First-principles data

Al5 Mn2(0001) surface (P6_3/mmc, no. 194)
functional: r2SCAN
H adsorption energy (r2SCAN): -0.35 eV
Cl adsorption energy (r2SCAN): -1.98 eV
difference in adsorption energies (H minus Cl) at the r²SCAN level: 1.64 eV

BaSn2Te3 (Pmc21)
functional: r2SCAN+rVV10 shifted to the HSE06 gap
index of refraction along a at a wavelength of 589 nm: 4.35
refractive index along the b axis at 589 nm: 4.60
refractive index nc at 589 nm: 4.99

KSbO3-type Bi3Os3O11(110) surface
functional: r2SCAN
surface energy per unit area: 1.21 J/m2

Ag1 Al1 Cu1 (Ama2, no. 40)
functional: PBEsol
mean atomic volume: 14.2 A^3/atom

Au12 In3 Mn1 (P4/mmm, no. 123)
functional: r2SCAN
theoretical E_gap with SO coupling: 0.00 eV

Br1 Cr1 Te1 (P3m1, no. 156)
functional: r2SCAN+rVV10
net magnetic moment of the monolayer: 3 μB per formula unit
layer thickness between outermost atomic planes: 3.08 Å
lattice strain on going from bulk to free-standing monolayer: -0.2 %
interlayer d-spacing of the bulk: 6.48 Å
closest atomic contact between neighboring layers: 4.04 Å

O4 V1 Zn2 (P4_122, no. 91)
functional: r2SCAN+U
ΔE to next VB (same spin): 0.10 eV

high-temperature monoclinic CrI3, T = 600 K
functional: r2SCAN+U+rVV10
cutoff frequency for 50% of the phonon heat transport: 32 cm-1
cutoff frequency for 90% of the phonon heat transport: 83 cm-1

In1 La1 O1 P1 (R-3m, no. 166), T = 600 K
functional: r2SCAN
cutoff frequency for 50% of the phonon heat transport: 43 cm-1
cutoff frequency for 90% of the phonon heat transport: 110 cm-1

F4 Fe1 K1 (Cmcm, no. 63)
functional: r2SCAN+U
pressure derivative of the band gap: -15.0 meV/GPa
theoretical dE_g/d ln V: 0.66 eV
theoretical direct band gap deformation potential ∂Eg,dir/∂ln V: 0.67 eV
logarithmic derivative of the magnetic moment with respect to volume: 0.01
bulk modulus: 43.9 GPa

Hg4CdSe5 (I-4m2)
functional: HSE06
theoretical E_gap: 0.12 eV

alpha′-Ga2S3(010) surface (Cc, no. 9)
functional: r2SCAN
surface IP: 6.32 eV

Ca3 O6 Se1 (P2_1/c, no. 14)
functional: r2SCAN
mean atomic volume: 12.1 A^3/atom

Ag2 Y3 Zn9 (Immm, no. 71)
functional: r2SCAN
bare intraband plasma frequency ħω_p: 3.99 eV
smallest principal Drude plasma energy ħω_p: 3.35 eV
lowest bulk plasmon energy: 13.04 eV
plasmonic quality factor −ε1/ε2 at 633 nm: 0.55
fraction of incident sunlight absorbed by an opaque specimen: 34 %
daylight transmittance of a 10 nm film: 27 %

Ge4 V3 Y2 (P2_1/c, no. 14)
functional: r2SCAN
DOS at EF: 0.38 per eV per atom

Pt2 Rb1 Se3 (R-3m, no. 166), holes
functional: r2SCAN+SOC
remark: The undoped crystal's own electrons and holes change the coefficient by 10 μV/K or more up to 10¹⁹ per cm³ at 900 K, and the second set's often at heavier doping and lower temperature too. Those values, of which some even have their sign reversed, hang on the gap, and on giving electrons and holes the same relaxation time. r2SCAN usually makes a gap too narrow. HSE06 gives these bands a gap of 1.53 eV
S at carrier concentration 1e+18 cm⁻³ and T = 300 K: 619 μV K⁻¹
S at carrier concentration 1e+19 cm⁻³ and T = 300 K: 422 μV K⁻¹
S at carrier concentration 1e+20 cm⁻³ and T = 300 K: 232 μV K⁻¹
S at carrier concentration 1e+21 cm⁻³ and T = 300 K: 78 μV K⁻¹

Ge10 Ir4 Y5 (P4/mbm, no. 127)
functional: r2SCAN
mean Y Bader volume: 15.3 Å3
mean Ir Bader volume: 23.1 Å3
mean Ge Bader volume: 19.5 Å3

Ag1 In5 Rh6(010) surface (Cmmm, no. 65)
functional: r2SCAN
surface energy per unit area: 1.47 J/m2

Au1 Ca2 Ni2 (Immm, no. 71)
functional: r2SCAN
K0: 78 GPa

C7H13EuN2O12 (P-1)
functional: r2SCAN+rVV10
net magnetization: 0.17 μB/atom

Fm-3m Cu(111) on R-3c InF3(0001)
functional: r2SCAN+rVV10
remark: this method failed a lab check: work of separation
ideal work of separation (W_sep): 0.717 J/m2

amorphous Sn0.46In0.27Al0.16Zn0.11O1.675
functional: r2SCAN+rVV10
remark: a learned potential made the glass
specific heat capacity in the harmonic approximation at 500 K: 0.479 kJ/(kg K)
specific heat capacity in the harmonic approximation at 600 K: 0.496 kJ/(kg K)

Lu2Co2O7 (Fd-3m)
functional: r2SCAN
theoretical minimum direct band gap: 0.70 eV

Al1 Ba1 Pt1 Sr1 (R3m, no. 160)
functional: r2SCAN+rVV10
ε2^inter(0.5 eV): 62
ε2^inter(0.75 eV): 44
ε2^inter(1 eV): 26
ε2^inter(1.25 eV): 19
ε2^inter(1.5 eV): 15
ε2^inter(2 eV): 8.4

Be8 O3 Se5 (Cm, no. 8)
functional: PBEsol+D3(BJ)
threshold energy for strong absorption (10 per micrometer): 3.821 eV
R(589 nm): 20.84 %
refractive index n (λ = 589 nm): 2.680
extinction coefficient k at 589 nm: 0.013
refractive index n (λ = 193 nm): 2.983
extinction coefficient k at 193 nm: 1.839

NiCuZn6 (I4/mmm)
functional: r2SCAN
dip position in the reflection spectrum: 670 nm
R_min at the reflectivity dip: 55 %

As4 Ni3 Pd1 Y2 (P-4m2, no. 115)
functional: r2SCAN
ρλ along the worst axis: 34.2 ×10⁻¹⁶ Ω m²

filled skutterudite LaRu4P12
functional: vdW-DF2
shear modulus of a randomly oriented polycrystal: 86.2 GPa
orientation-averaged Young's modulus: 209 GPa
ν (polycrystalline): 0.214
c11: 232 GPa
c12: 67.2 GPa
c13: 67.2 GPa

thortveitite-type Sc2Ge2O7 (C2/m, no. 12), +1.5% equibiaxial strain in (100)
functional: HSE06
minimum optical phonon frequency ω_min at the Γ point (imaginary modes negative): 29.63 cm-1

Cu2 S3 Si1 Te1 Zn1 (Cm, no. 8)
functional: r2SCAN
EFG tensor eigenvalue Vzz for Cu: 2.14 ×10²¹ V/m²
EFG asymmetry parameter η at the Cu site: 0.62
abs(CQ) for Cu: 11.4 MHz
position of the highest-frequency peak in the copper NQR spectrum: 6.05 MHz
EFG tensor eigenvalue Vzz for Zn: 2.77 ×10²¹ V/m²
EFG asymmetry parameter η at the Zn site: 0.40

R-3 CaSnF6(01-12) on I-42d CuGaS2(101)
functional: r2SCAN+rVV10 with HSE06 band edges
hole barrier from the film into the substrate: -6.09 eV
electron barrier from the substrate into the film: -0.307 eV

As2 Cl4 F6 (P4/n, no. 85)
functional: r2SCAN+rVV10
pressure derivative of the band gap: 31.0 meV/GPa
theoretical dE_g/d ln V: -0.51 eV
theoretical direct band gap deformation potential ∂Eg,dir/∂ln V: -0.67 eV
bulk modulus: 16.4 GPa